First-principles data

Within DFT-r2SCAN, CuFeNb3 in Fmmm (-1.5% biaxial strain in the (001) plane) is found to have a longest center-to-vertex distance in the Nb coordination polyhedron of 3.234 angstrom and a strain component in the direction normal to (001) of 1.904 %.